First-principles data

KCr4Mn3O12 [Im-3] was studied in PBE+U, where its volume of the conventional unit cell equals 417.6 Å³ and its number of formula units Z equals 2.
Within r2SCAN, La4Mg3Ag10 [Cmce] is found to have a cell volume of 1543 Å³, a number of atoms in the cell of 68 and a volume per atom of 22.69 Å³.
GaAl4As5 [Imm2] was studied in LDA, where its unit cell volume equals 450.1 Å³, its number of formula units Z equals 2 and its volume per atom equals 22.50 Å³.
Within PBE, HgAl2S4 [I-4] is found to have a unit cell volume (Z = 2) of 328.5 Å³.
Within r2SCAN, Ba4Y2Cu5PdO14 [Fmmm] is found to have a volume of the conventional unit cell of 1393 Å³, a number of atoms in the cell of 104 and a volume per atom of 13.39 Å³.
CeNiZn [P-62m] was studied in r2SCAN, where its cell volume equals 162.1 Å³ and its number of atoms in the cell equals 9.
Al2Cu [C2/c] was studied in EAM (force field), where its cell volume (Z = 4) equals 183.1 Å³.
Within r2SCAN+rVV10, Bi6Cr2O15 [Ccc2] is found to have a unit-cell volume (Z = 4) of 1418 Å³.